First-principles data

crystal & symmetry & method & result \\
\hline
η-MgZn2 & P63/mmc, No. 194 & MACE-MPA-0 (machine-learned potential) & volume of the conventional unit cell (12 atoms) 198.5 Å³ \\
In4GaB2Sb7 & Imm2, No. 44 & PBEsol & volume of the conventional unit cell 787.7 Å³; number of formula units Z 2 \\
V5RhAl2 & P-4m2 & MACE-MPA-0 (machine-learned potential) & volume of the conventional unit cell 110.2 Å³; number of formula units Z 1 \\
InGa3Sb4 & P-4m2 & PET-OMat-S+D3(BJ) (machine-learned potential) & volume of the conventional unit cell 242.4 Å³; number of formula units Z 1 \\
Al5GaP5As & Pmm2 & r2SCAN & volume of the conventional unit cell (12 atoms) 250.6 Å³ \\
HfNb4C3NH & Cm & PBEsol & volume of the conventional unit cell 219.0 Å³; number of formula units Z 2 \\
KNaSe & P4/nmm, No. 129 & PBEsol & volume of the conventional unit cell (Z = 2) 170.0 Å³ \\
Pb2ZrTiO6 & I4mm, No. 107 & r2SCAN+rVV10 & volume of the conventional unit cell (20 atoms) 267.6 Å³ \\